Calculated properties

formula & space group & functional & remark & result \\
\hline
Li$_3$Cu$_2$ & Fmmm, #69 & PBEsol & - & unit cell volume (20 atoms) 287.8 Å³ \\
Y4Pd & I-42d & r²SCAN & - & unit cell volume (Z = 4) 609.6 Å³ \\
Ni$_6$Ga$_2$N & Fm$\bar{3}$m, #225 & vdW-DF3-opt1 & - & volume of the unit cell (36 atoms) 383.8 Å³ \\
CrFe$_2$Zn & Cmm2, #35 & r²SCAN & - & unit cell volume 95.92 Å³; number of formula units Z 2 \\
Ba$_7$Gd$_6$NiTe$_{12}$ & R$\bar{3}$, #148 & r²SCAN & - & conventional cell volume (hexagonal axes, Z = 3) 2967 Å³ \\
Hf4MoIr3 & I4/mmm & r²SCAN & - & unit cell volume (16 atoms) 278.5 Å³; volume per atom 17.41 Å³ \\
Cu$_2$GeSTe$_2$ & Imm2, #44 & r²SCAN & - & cell volume 285.2 Å³; number of atoms in the cell 12 \\
LaBiSbO6 & C2/c & r2SCAN+rVV10 & - & cell volume 967.7 Å³; number of atoms in the cell 72 \\
Sc$_5$RuPd$_4$ & P4/mmm, #123 & r²SCAN & - & cell volume V (10 atoms) 175.3 Å³ \\
SbAlPAs & Cc, #9 & PBEsol & - & unit cell volume 350.4 Å³; number of atoms in the cell 16 \\
TaNbN2 & Pmmn & PBE & - & unit cell volume 86.43 Å³; number of formula units Z 2 \\
B27 TiSi & - & PBE & - & conventional cell volume 119.4 Å³; number of atoms in the cell 8; volume per atom 14.92 Å³ \\
Ti$_2$N$_2$O & Cmc2$_1$, #36 & RPBE & - & cell volume (Z = 4) 341.6 Å³ \\
Cs2NaLuAt6 & Fm-3m & r2SCAN+rVV10 & - & cell volume 1883 Å³; number of formula units Z 4; volume per atom 47.07 Å³ \\
In$_4$SiGe$_3$P$_4$ & Cm, #8 & r²SCAN & - & unit cell volume 589.9 Å³; number of formula units Z 2 \\
Cr$_4$Fe$_8$AlGa$_3$ & P$\bar{4}$3m, #215 & PBEsol & doubtful & cell volume V 185.6 Å³; number of formula units Z 1 \\